r2SCAN predicts that chalcopyrite AgGaSe2 has an isochoric heat capacity (50 K) of 41.2 J/(mol K), an isochoric heat capacity (100 K) of 70.8 J/(mol K), an isochoric heat capacity (200 K) of 90.0 J/(mol K), an isochoric heat capacity (298 K) of 95.2 J/(mol K), an isochoric heat capacity (600 K) of 98.4 J/(mol K) and an isochoric heat capacity (1000 K) of 99.2 J/(mol K).
PBEsol+DMFT predicts that CoSi2 (#140) has an electronic heat capacity coefficient γ of 2.934 mJ/(mol K²). Experiment gives CoSi2 (Fm-3m) a Sommerfeld coefficient of 3.69 mJ/(mol K²) (low-temperature specific heat).
r2SCAN gives TaNbVW (#216) an energy above hull of 77 meV/atom, a cohesive energy of 6.80 eV/atom, a states at Fermi level of 0.84 per eV per atom, an unenhanced Sommerfeld coefficient of 7.88 mJ/(mol K²), a density of 12.73 g/cm³ and a formation energy with spin-orbit coupling of -0.032 eV/atom. In experiments on TaNbVW (Im-3m), the density is 12.65 g/cm³ (polycrystal, as-cast).
r2SCAN predicts that Y2Ir3Si5 (#72) has an energy above hull of 0.0 meV/atom, a cohesive energy of 6.34 eV/atom, a states at Fermi level of 0.33 per eV per atom, an unenhanced Sommerfeld coefficient of 7.7 mJ/(mol K²), a density of 9.00 g/cm³ and a formation energy with spin-orbit coupling of -1.039 eV/atom.
r2SCAN gives La2Mn2O3Se2 (#139) an isochoric heat capacity (50 K) of 63.0 J/(mol K), an isochoric heat capacity (100 K) of 126.0 J/(mol K), an isochoric heat capacity (200 K) of 180.9 J/(mol K), an isochoric heat capacity (298 K) of 201.6 J/(mol K), an isochoric heat capacity (600 K) of 217.8 J/(mol K) and an isochoric heat capacity (1000 K) of 222.3 J/(mol K).
PBEsol predicts that In2BiSb (P-4m2) has a mean linear thermal expansion coefficient at 300 K of 4.634 10⁻⁶/K, a mean Grüneisen parameter at 300 K of 0.486, a heat capacity at constant pressure at 300 K of 97.44 J/(mol K) and an entropy at 298.15 K of 190.80 J/(mol K).
r2SCAN gives B1 HoS an energy above hull of 0.0 meV/atom, a states at Fermi level of 0.42 per eV per atom, an unenhanced Sommerfeld coefficient of 1.96 mJ/(mol K²) and a density of 7.99 g/cm³.
PBEsol+DMFT gives Zr4Ir2Co (#166) (-1% isotropic strain within the (0001) plane) an electronic heat capacity coefficient γ of 22.253 mJ/(mol K²).
r2SCAN predicts that ZrTi2Rh2In3 (#38) has an energy above hull of 22 meV/atom, a cohesive energy of 4.72 eV/atom, a states at Fermi level of 0.37 per eV per atom, an unenhanced Sommerfeld coefficient of 6.96 mJ/(mol K²) and a density of 8.29 g/cm³.
r²SCAN+rVV10 gives SrGaAlTe4 (#125) an isochoric heat capacity (50 K) of 81.9 J/(mol K), an isochoric heat capacity (100 K) of 128.8 J/(mol K), an isochoric heat capacity (200 K) of 158.9 J/(mol K), an isochoric heat capacity (298 K) of 166.6 J/(mol K), an isochoric heat capacity (600 K) of 172.9 J/(mol K) and an isochoric heat capacity (1000 K) of 173.6 J/(mol K).
PBEsol+DMFT gives SrRu2Pb2 (#139) (keeping the SrRu2Ge2 lattice) an electronic heat capacity coefficient γ of 6.500 mJ/(mol K²).
r2SCAN gives K3Y(BO3)2 (Pnnm) a vibrational entropy (50 K) of 26 J/(mol K), a vibrational entropy (100 K) of 84 J/(mol K), a vibrational entropy (200 K) of 190 J/(mol K), a vibrational entropy (298 K) of 269 J/(mol K), a vibrational entropy (600 K) of 438 J/(mol K) and a vibrational entropy (1000 K) of 578 J/(mol K).
r2SCAN gives melt-quenched amorphous W–Ta–Y (58 at.% W, 37 at.% Ta and 5 at.% Y) (remark: a learned potential made the glass; some cells are partly ordered) a vibrational entropy at 300 K of 4.74 k_B per atom and a zero-point energy of 24.2 meV/atom.
r²SCAN+U predicts that Ba2MnZrO6 (#225) has an isochoric heat capacity (50 K) of 30 J/(mol K), an isochoric heat capacity (100 K) of 86 J/(mol K), an isochoric heat capacity (200 K) of 165 J/(mol K), an isochoric heat capacity (298 K) of 202 J/(mol K), an isochoric heat capacity (600 K) of 235 J/(mol K) and an isochoric heat capacity (1000 K) of 244 J/(mol K).
PBEsol+DMFT gives TiVPtS6 (Cm) an electronic heat capacity coefficient γ of 36.144 mJ/(mol K²).
PBEsol+DMFT gives Co3PtN (#221) an electronic heat capacity coefficient γ of 95.50 mJ/(mol K²).